DFT results

TiPdPt2 (P4/nmm), (102) surface
functional: DFT (r2SCAN)
surface energy: 2.01 J/m2